Calculated properties

Q: What does PBEsol give for Rh₃La₂Ge(112̄3) [R3̄m, #166]?
A: The work function is 3.31 eV.

Task: estimate the PBEsol result for Ti₃BO(0 3 1) [Pnma, #62].
Answer: work function 4.00 eV

Task: estimate the r2SCAN result for Pb₃RuLa₅(101̄0) [P6₃/mcm, #193] (outermost layer Pb, subsurface La).
Answer: work function 4.11 eV

Q: What does PBEsol give for Pd₂MgCa₂(0 1 1) [Immm, #71]?
A: The work function is 3.03 eV.

Q: What does r2SCAN give for the (110) surface of Sc7Ga3N2 [Cmmm] (ending in Sc over ScN, Sc and ScN)?
A: The work function is 3.13 eV.

Task: estimate the r2SCAN result for Li₄O₆(1 1 0) [Cc, #9] (outermost layer 2 Li, subsurface O).
Answer: work function 4.47 eV

Q: What does r2SCAN give for Cu₄CaSr₃O₈(0 0 1) [Pmmm, #47] (outermost layer CuO, subsurface SrO, CuO, SrO, CuO and CaO)?
A: The work function is 5.94 eV.

Q: What does HSE06 give for Nb₂Ti₂CN₃(1 1 0) [P4mm, #99] (10.8 Å film)?
A: The work function is 3.06 eV.

Q: What does r2SCAN give for the (100) surface of Li2Sr3 [P42/mnm] (ending in half a plane of Sr over 2 Li)?
A: The work function is 2.65 eV.

Q: What does r2SCAN give for IrZr₃(0 0 1) [I4̄2m, #121]?
A: The work function is 3.22 eV.

Task: estimate the r2SCAN result for GaSi₂₃(1 1 1) [Pm3̄n, #223] (outermost layer Si, subsurface 3 Si).
Answer: work function 4.97 eV

Task: estimate the r2SCAN result for Co₅Fe₄(3 1 0) [I4/mmm, #139].
Answer: work function 4.07 eV